DFT results

With r2SCAN+rVV10, we obtain for monoclinic Cs2Ho2PaS6 in No. 12 a VB1–VB2 splitting in the spin channel of the VBM of 2.30 eV and an energy distance to the opposite-spin VBM of 2.30 eV. Calculations on monoclinic RbTl2WCl8 in No. 10 with r2SCAN+U+rVV10 yield a VB1–VB2 splitting in the spin channel of the VBM of 0.11 eV.